Calculated properties

compound; space group; method; remark; result
MgCaSrAs2; Cmc2_1; r²SCAN+rVV10 and r²SCAN; -; "elastic constant C11 111 GPa; elastic constant C12 35.5 GPa; elastic constant C13 26.8 GPa; elastic constant C22 88.0 GPa; elastic constant C23 30.6 GPa; elastic constant C33 50.4 GPa"
spinel Co2ZnO4; -; r²SCAN+U; -; "elastic constant C11 320 GPa; elastic constant C12 184 GPa; elastic constant C44 117 GPa"
Ga2Nb3ZrC2; P3m1; r2SCAN; -; "elastic constant C11 313 GPa; elastic constant C12 98.6 GPa; elastic constant C13 120 GPa; elastic constant C33 279 GPa; elastic constant C44 125 GPa; elastic constant C14 -1.0 GPa"
Mg3Fe4V6O24; P-1; r²SCAN+U; -; "elastic constant C45 1.0 GPa; elastic constant C46 -5.2 GPa; elastic constant C56 3.8 GPa"
Zn3Pd4; R-3; r2SCAN; elastically unstable; elastic constant C15 46.6 GPa
Sc2ZrZn6; P6/mmm; r2SCAN; -; "elastic constant C11 204 GPa; elastic constant C12 49.0 GPa; elastic constant C13 56.9 GPa; elastic constant C33 132 GPa; elastic constant C44 64.0 GPa"
Y2Nb2C3; C2/m; r2SCAN; -; elastic constant C46 6.7 GPa
Ca2CoNi3As4; P-4m2; r2SCAN; -; "elastic constant C11 164 GPa; elastic constant C12 67.2 GPa; elastic constant C13 81.8 GPa; elastic constant C33 175 GPa; elastic constant C44 54.5 GPa; elastic constant C66 41.7 GPa"
SnCu4P10; R3m; r2SCAN; -; "elastic constant C11 145 GPa; elastic constant C12 23.4 GPa; elastic constant C13 18.6 GPa; elastic constant C33 188 GPa; elastic constant C44 55.0 GPa; elastic constant C14 17.9 GPa"
ScAsS3; Pnma; r²SCAN+rVV10; -; "elastic constant C44 17.9 GPa; elastic constant C55 16.0 GPa; elastic constant C66 38.5 GPa"
Au4CuMg3; P4/mmm; r2SCAN; -; "elastic constant C11 119 GPa; elastic constant C12 96.2 GPa; elastic constant C13 96.1 GPa; elastic constant C33 119 GPa; elastic constant C44 59.1 GPa; elastic constant C66 61.2 GPa"
Al3LaGe; I4mm; r2SCAN; -; "elastic constant C11 110 GPa; elastic constant C12 53.3 GPa; elastic constant C13 56.2 GPa; elastic constant C33 124 GPa; elastic constant C44 21.4 GPa; elastic constant C66 46.4 GPa"
ordered Zr0.5Ti0.5O2; P2/c; r2SCAN; -; "elastic constant C11 446 GPa; elastic constant C12 126 GPa; elastic constant C13 155 GPa; elastic constant C22 219 GPa; elastic constant C23 146 GPa; elastic constant C33 442 GPa"
FeZn3Ca4Si8O24; P1; r²SCAN+U; -; "elastic constant C24 -18.5 GPa; elastic constant C25 -1.4 GPa; elastic constant C26 13.8 GPa; elastic constant C34 -10.5 GPa; elastic constant C35 -15.5 GPa; elastic constant C36 2.5 GPa"
enargite-type Cu3SbS4; -; r2SCAN; -; "elastic constant C44 26.1 GPa; elastic constant C55 26.2 GPa; elastic constant C66 29.3 GPa"
YMg2Ag2; I4/mmm; r2SCAN; elastically unstable; "elastic constant C11 60.4 GPa; elastic constant C12 65.6 GPa; elastic constant C13 54.0 GPa; elastic constant C33 98.2 GPa; elastic constant C44 24.7 GPa; elastic constant C66 38.4 GPa"